- copper indium sulfide CuInS2 (#156): r2SCAN meta-GGA unit cell volume 85.16 Å³, number of formula units Z 1, volume per atom 21.29 Å³
- BeAg2SnSe4 (I-4): r2SCAN meta-GGA cell volume 392.1 Å³, number of atoms in the cell 16
- LaYIrO5 (P4/m): r2SCAN meta-GGA unit cell volume 448.6 Å³, number of atoms in the cell 32, volume per atom 14.02 Å³
- Cl2O2Pd (#2): r²SCAN+rVV10 unit cell volume (Z = 1) 102.2 Å³, volume per atom 20.45 Å³
- niobium aluminum fluoride NbAlF3 (#221): PET-MAD-S 1.6 (machine-learned potential) volume of the unit cell 77.72 Å³, number of atoms in the cell 5
- scandium tin telluride ScSnTe (#129): DFT (PBEsol) unit cell volume (6 atoms) 145.3 Å³
- Na2NiO2 (Cmc21): DFT (PBEsol) unit cell volume (Z = 4) 234.4 Å³
- GeSnSr2Zn2 (#187): PET-OMat-S (machine-learned potential) unit cell volume (6 atoms) 161.8 Å³
- GeHfO8Zr2 (#25): DFT (PBE) volume of the unit cell 135.5 Å³, number of atoms in the cell 12
- B3C3Y (#223): DFT (PBE) unit cell volume (Z = 2) 111.0 Å³, volume per atom 7.930 Å³
- copper lead telluride Cu2PbTe3 (#44): DFT (PBEsol) volume of the unit cell (Z = 2) 347.0 Å³
- wurtzite AlP: r2SCAN meta-GGA unit cell volume 82.28 Å³, number of formula units Z 2, volume per atom 20.57 Å³
- γ''-FeN: r2SCAN meta-GGA volume of the conventional unit cell 74.51 Å³, number of atoms in the cell 8
- Pb2SeTe (R3m): DFT (PBEsol) unit cell volume (hexagonal axes) 376.6 Å³, number of formula units Z 3, volume per atom 31.38 Å³
- potassium sodium silver bromide KNa2AgBr4 (#63): r²SCAN+rVV10 conventional cell volume (32 atoms) 911.4 Å³
- scandium copper gallium oxide ScCu2GaO4 (#164): DFT (PBE) volume of the conventional unit cell (Z = 1) 98.38 Å³
- scandium yttrium aluminum oxide ScYAl2O6 (#123): DFT (PBE) unit cell volume (Z = 1) 99.65 Å³, volume per atom 9.965 Å³
- potassium sodium indium bromide KNaIn2Br4 (#10): PET-OMAD-S (machine-learned potential) volume of the unit cell 262.4 Å³, number of formula units Z 1, volume per atom 32.80 Å³
- cesium rubidium sulfide Cs3Rb5S4 (#6): optB88-vdW unit cell volume 453.5 Å³, number of formula units Z 1, volume per atom 37.79 Å³
- AsPTa2 (#44): DFT (PBE) volume of the unit cell (8 atoms) 134.2 Å³, volume per atom 16.78 Å³
- RbAu3Se2 (P-3m1): DFT (PBE) unit cell volume (Z = 1) 193.0 Å³
- AlInO3 (R3c): MACE-MPA-0 (machine-learned potential) cell volume (hexagonal axes, 30 atoms) 316.6 Å³
- BCuHgS4Zn (#82): HSEsol unit cell volume 278.9 Å³, number of atoms in the cell 16
- AlCu (P-6m2): MACE-MPA-0 (machine-learned potential) unit cell volume (2 atoms) 26.99 Å³
- Hf-Pt-Sn compound Hf6PtSn (#147): PET-OMat-S (machine-learned potential) cell volume V (Z = 3) 498.8 Å³
- Co-Ni-Cd compound CoNiCd2 (#123): optB88-vdW unit-cell volume (Z = 1) 60.17 Å³, volume per atom 15.04 Å³
- As3P4Sb (#1): PBE+D3(BJ) unit cell volume (Z = 1) 163.9 Å³
- Hf2Zr2C3 (C2/c): r2SCAN meta-GGA unit cell volume (28 atoms) 409.6 Å³
- BiISe (#62): MACE-MPA-0 (machine-learned potential) unit cell volume (Z = 4) 459.9 Å³
- barium cadmium phosphide BaCd2P2 (#164): HSE06 hybrid DFT volume of the conventional unit cell 128.4 Å³, number of formula units Z 1
- titanium oxide TiO2 (#180): MACE-MPA-0 (machine-learned potential) volume of the conventional unit cell (9 atoms) 182.1 Å³, volume per atom 20.23 Å³
- NaCl-type SeSn: r²SCAN+rVV10 unit cell volume 214.1 Å³, number of formula units Z 4, volume per atom 26.76 Å³